calcium yttrium zinc silicide CaY$_2$Zn$_4$Si$_4$ in Immm, orthorhombic | DFT-r2SCAN | ΔE$_f$ -0.5 eV/atom